HSE06 hybrid DFT predicts that tetragonal F<sub>4</sub>KLu in P4/mmm, #123 has an E<sub>onset</sub> (α = 10 μm⁻¹) of 10.20 eV, a reflectance (589 nm) of 3.899 %, a real part of the complex refractive index at 589 nm of 1.492, an extinction coefficient at 589 nm of 0.000, a real part of the complex refractive index at 193 nm of 1.571 and an extinction coefficient at 193 nm of 0.000.